{"compound": "ordered Ba0.8Sr0.2SnO3(100) surface", "space_group": "P4/mmm", "system": "terminated by Sn5O10 over Ba4SrO5, from the bulk band edges", "method": "HSE06 hybrid DFT", "E_vac − E_CBM [eV]": 3.89}
{"compound": "Sc6PSe2S3", "space_group": "C2/m", "method": "r2SCAN meta-GGA", "remark": "metallic, and in good metals electrons carry most of the heat", "Pugh's ductility index (B/G)": 1.64, "compressional wave velocity [km s⁻¹]": 6.47, "transverse acoustic velocity [km s⁻¹]": 3.75, "mean acoustic wave velocity [km s⁻¹]": 4.16, "T_D [K]": 466, "minimum lattice thermal conductivity [W m-1 K-1]": 1.1}